crystal, space group, functional, remark, total spin moment [μB/formula unit]
CaRu2Os2B4, #115, PBE, -, 0.00
Fe2CuGe, #194, r2SCAN, -, 5.6
Sc2RuRh5C, I4mm, r²SCAN+rVV10, -, 0.00
MgPdCuGe, F-43m, r2SCAN, -, 0.00
PtMo2N3, #187, r2SCAN, -, 0.00
RuIr3, #139, r2SCAN, -, 0.00
TeO2, P3121, r²SCANh, -, 0.00
K2FeSe2O6, R-3m, PBEsol, other calculations of this phase find no net moment, 4.00